Calculated properties

Q: What does r²SCAN give for Y6AgGa2 in Immm?
A: The elastic constant (C44) is 29.6 GPa, the elastic constant (C55) is 39.6 GPa and the elastic constant (C66) is 47.6 GPa.

Q: What does r²SCAN give for Sr$_3$Al$_2$Ge$_4$ in C2/m?
A: The elastic constant (C11) is 74.1 GPa, the elastic constant (C12) is 43.7 GPa, the elastic constant (C13) is 23.1 GPa, the elastic constant (C22) is 121 GPa, the elastic constant (C23) is 12.0 GPa and the elastic constant (C33) is 117 GPa.

Q: What does r2SCAN+rVV10 give for Ca$_3$Te$_2$ in R$\bar{3}$m?
A: The elastic constant (C11) is 54.8 GPa, the elastic constant (C12) is 15.9 GPa, the elastic constant (C13) is 18.2 GPa, the elastic constant (C33) is 64.9 GPa, the elastic constant (C44) is 13.6 GPa and the elastic constant (C14) is -6.6 GPa.

Task: estimate the r²SCAN result for SrAu$_2$SnGe in P4/nmm.
Answer: elastic constant (C11) 108 GPa, elastic constant (C12) 44.3 GPa, elastic constant (C13) 64.3 GPa, elastic constant (C33) 117 GPa, elastic constant (C44) 25.2 GPa and elastic constant (C66) 22.6 GPa

Q: What does r²SCAN give for Co$_5$AuS$_8$ in F$\bar{4}$3m?
A: The elastic constant (C11) is 179 GPa, the elastic constant (C12) is 85.0 GPa and the elastic constant (C44) is 49.4 GPa.

Q: What does r2SCAN+rVV10 give for Au$_2$SiTe$_3$ in Cc?
A: The elastic constant (C11) is 45.5 GPa, the elastic constant (C12) is 15.2 GPa, the elastic constant (C13) is 13.0 GPa, the elastic constant (C22) is 66.8 GPa, the elastic constant (C23) is 33.3 GPa and the elastic constant (C33) is 57.9 GPa.

Task: estimate the r2SCAN+rVV10 result for Ca$_5$LaTe$_6$ in C2/m.
Answer: elastic constant (C46) 13.0 GPa

Task: estimate the r2SCAN+rVV10 result for Sr$_2$Mg$_2$Bi$_3$ in C2/m.
Answer: elastic constant (C44) 28.7 GPa, elastic constant (C55) 25.3 GPa, elastic constant (C66) 17.3 GPa, elastic constant (C15) -6.7 GPa, elastic constant (C25) 3.0 GPa and elastic constant (C35) -3.4 GPa

Task: estimate the r²SCAN result for NiZnSi in P4/nmm.
Answer: elastic constant (C11) 197 GPa, elastic constant (C12) 57.6 GPa, elastic constant (C13) 107 GPa, elastic constant (C33) 264 GPa, elastic constant (C44) 37.6 GPa and elastic constant (C66) 43.3 GPa

Task: estimate the r²SCAN result for filled β-Mn-type Mo$_3$Ni$_2$N.
Answer: elastic constant (C11) 464 GPa, elastic constant (C12) 210 GPa and elastic constant (C44) 172 GPa

Q: What does r²SCAN give for CoNiPt2 in P4/mmm?
A: The elastic constant (C11) is 335 GPa, the elastic constant (C12) is 180 GPa, the elastic constant (C13) is 176 GPa, the elastic constant (C33) is 301 GPa, the elastic constant (C44) is 134 GPa and the elastic constant (C66) is 151 GPa.

Q: What does r²SCAN give for Ca3LaB24 in Cmmm?
A: The elastic constant (C44) is 223 GPa, the elastic constant (C55) is 58.7 GPa and the elastic constant (C66) is 59.7 GPa.